DFT results

| crystal | space group | theory | result | observed |
|---|---|---|---|---|
| tetragonal Na5NiO2S | P4/mmm, no. 123 | r²SCAN shifted to the HSE06 gap | long-wavelength refractive index 1.76; optical permittivity ε_opt 3.08; refractive index at a wavelength of 589 nm 1.82; Δn (long-wavelength limit) 0.049; birefringence value (Δn) at λ = 589 nm 0.071; V-number 16 | - |
| orthorhombic In2Ga3As3S3 | Pmm2, no. 25 | r²SCAN+rVV10 shifted to the HSE06 gap | long-wavelength refractive index 2.79; optical permittivity ε_opt 7.76; refractive index at a wavelength of 589 nm 3.16; Δn (long-wavelength limit) 0.016; birefringence value (Δn) at λ = 589 nm 0.078; optical absorption edge at 1 μm⁻¹ (direct transitions only) 1.91 eV | - |
| monoclinic Na2Co(H2P2O7)2·4H2O | P21/m, no. 11 | r²SCAN+U+rVV10 shifted to the HSE06 gap | long-wavelength refractive index 1.52; optical permittivity ε_opt 2.32; refractive index at a wavelength of 589 nm 1.53; Δn (long-wavelength limit) 0.043; birefringence value (Δn) at λ = 589 nm 0.044; V-number 78 | - |
| SrZnNi(PO4)2 | P-1 | r²SCAN+U shifted to the HSE06 gap | long-wavelength refractive index 1.70; optical permittivity ε_opt 2.89; refractive index at a wavelength of 589 nm 1.72; Δn (long-wavelength limit) 0.035; birefringence value (Δn) at λ = 589 nm 0.037; V-number 66 | - |
| monoclinic NaSCN·2H2O | C2/c, no. 15 | r²SCAN+rVV10 shifted to the HSE06 gap | long-wavelength refractive index 1.67; optical permittivity ε_opt 2.78; refractive index at a wavelength of 589 nm 1.70; Δn (long-wavelength limit) 0.370; birefringence value (Δn) at λ = 589 nm 0.410; V-number 30 | - |
| FeTi2O5 | Cmcm | r²SCAN+U shifted to the HSE06 gap | long-wavelength refractive index 2.27; optical permittivity ε_opt 5.15; refractive index at a wavelength of 589 nm 2.49; Δn (long-wavelength limit) 0.139; birefringence value (Δn) at λ = 589 nm 0.180; optical absorption edge at 1 μm⁻¹ (direct transitions only) 2.03 eV | - |
| triclinic C14H20CuN4O12Zn | P-1, no. 2 | r²SCAN+rVV10 shifted to the HSE06 gap | long-wavelength refractive index 1.86; optical permittivity ε_opt 3.46; refractive index at a wavelength of 589 nm 1.98; Δn (long-wavelength limit) 0.460; birefringence value (Δn) at λ = 589 nm 0.587; optical absorption edge at 1 μm⁻¹ (direct transitions only) 3.22 eV | - |
| tetragonal Na2ZnGeS4 | I-4, no. 82 | r²SCAN shifted to the HSE06 gap | long-wavelength refractive index 2.11; optical permittivity ε_opt 4.46; refractive index at a wavelength of 589 nm 2.20; Δn (long-wavelength limit) 0.057; birefringence value (Δn) at λ = 589 nm 0.056; V-number 18 | - |
| (NH4)2SiF6 | P63mc | r²SCAN+rVV10 shifted to the HSE06 gap | long-wavelength refractive index 1.42; optical permittivity ε_opt 2.00; refractive index at a wavelength of 589 nm 1.42; Δn (long-wavelength limit) 0.000; birefringence value (Δn) at λ = 589 nm 0.000; V-number 130 | (NH4)2SiF6 (cryptohalite, cubic, Fm-3m): refractive index 1.3696 (at 589 nm) |
| rhombohedral LaSb5O12 | R-3m, no. 166 | r²SCAN shifted to the HSE06 gap | long-wavelength refractive index 1.98; optical permittivity ε_opt 3.93; refractive index at a wavelength of 589 nm 2.03; Δn (long-wavelength limit) 0.001; birefringence value (Δn) at λ = 589 nm 0.002; V-number 30 | - |
| rhombohedral PbNb2O6 | R3m | r²SCAN shifted to the HSE06 gap | long-wavelength refractive index 2.28; optical permittivity ε_opt 5.21; refractive index at a wavelength of 589 nm 2.36; Δn (long-wavelength limit) 0.080; birefringence value (Δn) at λ = 589 nm 0.088; V-number 22 | refractive index 2.476 (changbaiite (trigonal), at 589 nm, in the basal plane) |
| trigonal MgCd2P2 | P-3m1, no. 164 | r²SCAN shifted to the HSE06 gap | long-wavelength refractive index 3.45; optical permittivity ε_opt 11.9; refractive index at a wavelength of 589 nm 4.35; Δn (long-wavelength limit) 0.215; birefringence value (Δn) at λ = 589 nm 0.321; optical absorption edge at 1 μm⁻¹ (direct transitions only) 1.23 eV | - |
| monoclinic CuN4H12I4 | C2/m, no. 12 | r²SCAN+rVV10 shifted to the HSE06 gap | long-wavelength refractive index 2.23; optical permittivity ε_opt 4.98; refractive index at a wavelength of 589 nm 2.66; Δn (long-wavelength limit) 1.136; birefringence value (Δn) at λ = 589 nm 1.960; optical absorption edge at 1 μm⁻¹ (direct transitions only) 2.47 eV | - |
| monoclinic CsCdMnCl6 | C2, no. 5 | r²SCAN+U+rVV10 shifted to the HSE06 gap | long-wavelength refractive index 1.76; optical permittivity ε_opt 3.10; refractive index at a wavelength of 589 nm 1.92; Δn (long-wavelength limit) 0.166; birefringence value (Δn) at λ = 589 nm 0.275; optical absorption edge at 1 μm⁻¹ (direct transitions only) 2.10 eV | - |
| Rb2SiTe3 | C2/m | r²SCAN+rVV10 shifted to the HSE06 gap | long-wavelength refractive index 2.23; optical permittivity ε_opt 4.96; refractive index at a wavelength of 589 nm 2.43; Δn (long-wavelength limit) 0.142; birefringence value (Δn) at λ = 589 nm 0.208; optical absorption edge at 1 μm⁻¹ (direct transitions only) 2.19 eV | - |
| monoclinic NaAsS2 | P21/c, no. 14 | r²SCAN shifted to the HSE06 gap | long-wavelength refractive index 2.40; optical permittivity ε_opt 5.77; refractive index at a wavelength of 589 nm 2.71; Δn (long-wavelength limit) 0.248; birefringence value (Δn) at λ = 589 nm 0.351; optical absorption edge at 1 μm⁻¹ (direct transitions only) 2.23 eV | - |
| NaLa2(CO3)3F | P-6m2 | r²SCAN shifted to the HSE06 gap | long-wavelength refractive index 1.69; optical permittivity ε_opt 2.85; refractive index at a wavelength of 589 nm 1.70; Δn (long-wavelength limit) 0.155; birefringence value (Δn) at λ = 589 nm 0.162; V-number 64 | - |
| monoclinic Tl2PbCeS4 | P2/m, no. 10 | r²SCAN shifted to the HSE06 gap+SOC | long-wavelength refractive index 3.03; optical permittivity ε_opt 9.16; refractive index at a wavelength of 589 nm 3.29; Δn (long-wavelength limit) 0.068; birefringence value (Δn) at λ = 589 nm 0.144; optical absorption edge at 1 μm⁻¹ (direct transitions only) 1.11 eV | - |
| triclinic Li4IrO5 | P-1, no. 2 | r²SCAN shifted to the HSE06 gap | long-wavelength refractive index 2.43; optical permittivity ε_opt 5.92; refractive index at a wavelength of 589 nm 3.00; Δn (long-wavelength limit) 0.204; birefringence value (Δn) at λ = 589 nm 0.517; optical absorption edge at 1 μm⁻¹ (direct transitions only) 2.18 eV | - |
| monoclinic RbKCuAs | P21/m, no. 11 | r²SCAN+rVV10 shifted to the HSE06 gap | long-wavelength refractive index 2.45; optical permittivity ε_opt 6.01; refractive index at a wavelength of 589 nm 2.90; Δn (long-wavelength limit) 0.360; birefringence value (Δn) at λ = 589 nm 0.758; optical absorption edge at 1 μm⁻¹ (direct transitions only) 2.20 eV | - |
| tetragonal Na2GaAlO4 | I-4, no. 82 | r²SCAN shifted to the HSE06 gap | long-wavelength refractive index 1.61; optical permittivity ε_opt 2.60; refractive index at a wavelength of 589 nm 1.63; Δn (long-wavelength limit) 0.009; birefringence value (Δn) at λ = 589 nm 0.010; V-number 47 | - |
| monoclinic NaGeCl3 | P21/c, no. 14 | r²SCAN+rVV10 shifted to the HSE06 gap | long-wavelength refractive index 1.83; optical permittivity ε_opt 3.34; refractive index at a wavelength of 589 nm 1.88; Δn (long-wavelength limit) 0.078; birefringence value (Δn) at λ = 589 nm 0.103; V-number 21 | - |
| orthorhombic AgHgCl | Pmn21, no. 31 | r²SCAN+rVV10 shifted to the HSE06 gap | long-wavelength refractive index 3.83; optical permittivity ε_opt 14.7; Δn (long-wavelength limit) 1.550; birefringence value (Δn) at λ = 589 nm 1.816; optical absorption edge at 1 μm⁻¹ (direct transitions only) 0.72 eV | - |
| monoclinic Na2ThGeS4 | P2/m, no. 10 | r²SCAN shifted to the HSE06 gap | long-wavelength refractive index 2.54; optical permittivity ε_opt 6.44; refractive index at a wavelength of 589 nm 2.75; Δn (long-wavelength limit) 0.279; birefringence value (Δn) at λ = 589 nm 0.379; optical absorption edge at 1 μm⁻¹ (direct transitions only) 2.96 eV | - |
| orthorhombic CeB2O4F | Pbca, no. 61 | r²SCAN+U shifted to the HSE06 gap | long-wavelength refractive index 1.64; optical permittivity ε_opt 2.69; refractive index at a wavelength of 589 nm 1.65; Δn (long-wavelength limit) 0.069; birefringence value (Δn) at λ = 589 nm 0.071; V-number 82 | - |
| monoclinic CdHClF2 | P21/m, no. 11 | r²SCAN+rVV10 shifted to the HSE06 gap | long-wavelength refractive index 1.79; optical permittivity ε_opt 3.20; refractive index at a wavelength of 589 nm 1.82; Δn (long-wavelength limit) 0.076; birefringence value (Δn) at λ = 589 nm 0.085; V-number 38 | - |
| triclinic C17H14N2O3 | P-1, no. 2 | r²SCAN+rVV10 shifted to the HSE06 gap | long-wavelength refractive index 1.83; optical permittivity ε_opt 3.36; refractive index at a wavelength of 589 nm 1.89; Δn (long-wavelength limit) 0.367; birefringence value (Δn) at λ = 589 nm 0.417; V-number 17 | - |
| Na3La2NpSe6 | C2/m | r²SCAN+rVV10 shifted to the HSE06 gap | long-wavelength refractive index 2.37; optical permittivity ε_opt 5.61; refractive index at a wavelength of 589 nm 2.60; Δn (long-wavelength limit) 0.204; birefringence value (Δn) at λ = 589 nm 0.376; optical absorption edge at 1 μm⁻¹ (direct transitions only) 2.29 eV | - |
| rhombohedral Bi2CdZrO6 | R3, no. 146 | r²SCAN shifted to the HSE06 gap | long-wavelength refractive index 2.27; optical permittivity ε_opt 5.15; refractive index at a wavelength of 589 nm 2.35; Δn (long-wavelength limit) 0.071; birefringence value (Δn) at λ = 589 nm 0.087; V-number 21 | - |
| monoclinic TlTaCl6 | C2/c, no. 15 | r²SCAN+rVV10 shifted to the HSE06 gap | long-wavelength refractive index 2.10; optical permittivity ε_opt 4.40; refractive index at a wavelength of 589 nm 2.19; Δn (long-wavelength limit) 0.041; birefringence value (Δn) at λ = 589 nm 0.055; V-number 15 | - |
| rhombohedral Bi2S3 | R-3c, no. 167 | r²SCAN shifted to the HSE06 gap+SOC | long-wavelength refractive index 3.71; optical permittivity ε_opt 13.8; refractive index at a wavelength of 589 nm 4.78; Δn (long-wavelength limit) 0.093; birefringence value (Δn) at λ = 589 nm 0.402; optical absorption edge at 1 μm⁻¹ (direct transitions only) 1.15 eV | Bi2S3 (orthorhombic, Pnma): electronic permittivity 10.9 |
| trigonal DyYO2(CN2) | P3m1, no. 156 | r²SCAN shifted to the HSE06 gap | long-wavelength refractive index 1.95; optical permittivity ε_opt 3.79; refractive index at a wavelength of 589 nm 1.98; Δn (long-wavelength limit) 0.321; birefringence value (Δn) at λ = 589 nm 0.350; V-number 38 | - |